Calculated properties

Ga3Al4N7 in R3m by PET-MAD-S 1.6+D3(BJ) (machine-learned potential) -> volume of the unit cell (hexagonal axes, 42 atoms) 451.1 Å³
MgZnO2 in Pmma by PBE+D3(BJ) -> volume of the unit cell 90.46 Å³, number of atoms in the cell 8
BaCdAu$_2$Ga in I$\bar{4}$m2 by r2SCAN+D3(BJ)-ATM+SOC -> volume of the unit cell 240.8 Å³, number of atoms in the cell 10
Y3NiAl4 in Im-3m by DFT-PBEsol -> unit cell volume (16 atoms) 328.5 Å³
Al$_2$NiCu$_2$ in I4/mmm by DFT-PBEsol -> cell volume 120.4 Å³, number of formula units Z 2, volume per atom 12.04 Å³
FeNiSi4 in P4/mmm by DFT (r2SCAN) -> unit cell volume (Z = 1) 76.50 Å³
cubic Laves phase ScCo$_2$ by DFT-PBE (remark: doubtful) -> unit cell volume 327.2 Å³, number of formula units Z 8
ilmenite-type TlSbO$_3$ by r2SCAN+rVV10 -> cell volume V (hexagonal axes) 516.9 Å³, number of atoms in the cell 30
Ca$_3$ZnAl$_3$Si$_2$ in P$\bar{6}$2m by DFT (r2SCAN) -> conventional cell volume 183.4 Å³, number of formula units Z 1, volume per atom 20.38 Å³
La$_2$CoTiS$_5$ in Pnnm by r2SCAN+rVV10 -> volume of the conventional unit cell (Z = 4) 727.2 Å³
V$_3$GaC$_2$ in P6$_3$/mmc by hybrid DFT (HSE06) -> cell volume V 127.2 Å³, number of atoms in the cell 12, volume per atom 10.60 Å³
Ti$_6$P in P$\bar{3}$1m by DFT-PBEsol -> unit cell volume (7 atoms) 119.9 Å³, volume per atom 17.12 Å³